{"compound": "HgBeSe2", "space_group": "I-42d, No. 122", "method": "r2SCAN, from the elastic constants", "compressional wave speed in the polycrystal [km/s]": 3.88, "S-wave velocity V_S of the polycrystalline aggregate [km/s]": 2.08, "Θ_D (elastic) [K]": 243}